Calculated properties

DFT-r2SCAN gives Ba5YO6 (C2/m) a product of λ and the phonons' mean square energy in r2SCAN, with any correction for spin-orbit coupling of 194 meV² and a logarithmic mean energy of the phonons that couple in r2SCAN, with any correction for spin-orbit coupling of 18.0 meV.